Calculated properties

monoclinic zirconium(IV) oxide, V_{Zr}-mediated Nb_{Zr} diffusion, triply negative by r2SCAN (remark: this method missed its lab check) -> migration barrier along [0 0 1] 3.13 eV
3R-niobium(IV) selenide, interstitial Se (Se_{i}) diffusion, path: the easiest by r2SCAN+rVV10 on a learned potential's paths -> migration energy barrier 0.50 eV
4H-carborundum, interstitial Ru (Ru_{i}) diffusion, doubly positive by CCSD(T) embedded in RPA+ (remark: The region's orbitals weren't clearly set apart from the rest in both structures, so the two regions may not be alike; this method missed its lab check) -> ΔEm for migration in the (0 0 1) plane 3.53 eV
BN (F-43m), Cr migration by the interstitial mechanism, zinc-blende, charge 0 by r2SCAN (remark: At the highest saddle the closed shell isn't the lowest electronic state) -> energy barrier for three-dimensional migration 4.39 eV
zinc blende gallium monophosphide, interstitial Cl (Cl_{i}) diffusion, singly negative by HSE06 -> energy barrier for three-dimensional migration 0.69 eV
bixbyite yttrium sesquioxide, O diffusion via vacancies, doubly positive by RPA+ on r2SCAN's orbitals (remark: not checked against measurements) -> migration energy for a nearest-neighbour jump of 2.92 Å 1.02 eV
zinc blende cadmium(II) telluride, interstitial Ni (Ni_{i}) diffusion, net charge 0 by r2SCAN (remark: The lowest form's or the saddle's largest moves, in the smaller cell and then in HSE06, add up to over 0.8 Å, so HSE06's value is less sure) -> energy barrier for three-dimensional migration 0.26 eV
zinc blende gallium(III) antimonide, interstitial N (N_{i}) diffusion, singly negative by RPA+ on r2SCAN's orbitals (remark: r2SCAN's barrier changed by -0.35 eV from the smaller supercell to the larger, so it may not be converged in the cell's size; The final single points moved r2SCAN's barrier by +0.31 eV, so it depends on the k-points, or on which electronic state a run finds; r2SCAN's gap at that k-point is only 0.47 eV in one structure, and the RPA is unsure at small gaps; r2SCAN's own value at that k-point differs by 0.34 eV from that with the cell's usual sampling, so the defect's levels disperse or its state differs) -> migration barrier in all three dimensions 1.18 eV